Computed values

[DFT-r2SCAN] TiAgB in R-3m: lightness in the CIE L*a*b* color space = 78, CIE 1976 a* coordinate = 0.00, b* = 13, chroma C* = 13
[DFT-r2SCAN] BaMg2In in P4/nmm: lightness in the CIE L*a*b* color space = 83, CIE 1976 a* coordinate = 1, b* = 5, chroma C* = 6
[DFT-r2SCAN] ScAg2 in I4/mmm: lightness in the CIE L*a*b* color space = 79, CIE 1976 a* coordinate = -12, b* = 14, chroma C* = 19
[DFT-r2SCAN] Sr2AlRhO6 in Fm-3m: lightness in the CIE L*a*b* color space = 39, CIE 1976 a* coordinate = 9, b* = 5, chroma C* = 11